Simulation summary

compound, space group, functional, net spin moment with SOC [μB per formula unit]
V-Ru-Ir compound V5Ru4Ir, "P4/mmm, no. 123", r2SCAN meta-GGA, 2.00
Ti-Ni-Pt compound Ti2Ni3Pt4, "C2/m, no. 12", r2SCAN meta-GGA, 1.21